DFT results

With r²SCAN+rVV10, we obtain for cubic La₆Mg₂ON in Fm3̄m, cubic a La 5d partial density of states at the Fermi level per eV per La atom of 1.03, a La 4f partial density of states at the Fermi level per eV per La atom of 0.083, an O 2p partial density of states at the Fermi level per eV per O atom of 0.026 and a N 2p partial density of states at the Fermi level per eV per N atom of 0.042.
With HSE06, we obtain for trigonal Rb₃KLi₂Bi₂ in P3m1, trigonal a calculated E_gap of 0.56 eV.